DFT results

r2SCAN meta-GGA predicts that GeO in #19 has a unit cell volume of 246.7 Å³, a number of atoms in the cell of 16 and a volume per atom of 15.42 Å³.
PBEsol+D3(BJ) predicts that GaIn3N4 in #6 has a volume of the conventional unit cell (8 atoms) of 115.1 Å³.
GFN1-xTB (tight binding) gives WMoNbTaSe8 in #6 (remark: doubtful: it relaxed to a cell whose proportions differ from the given one's by over 8%) a cell volume of 221.7 Å³ and a number of atoms in the cell of 12.
vdW-DF-C09 gives In4Te2SeS in #156 a cell volume V (8 atoms) of 252.2 Å³ and a volume per atom of 31.52 Å³.